| Formula | Space group | Theory | Unit cell volume (16 atoms) [Å³] | Volume per atom [Å³] |
|---|---|---|---|---|
| Ni3Pt4Ga | I4/mmm | LDA | 205.6 | 12.85 |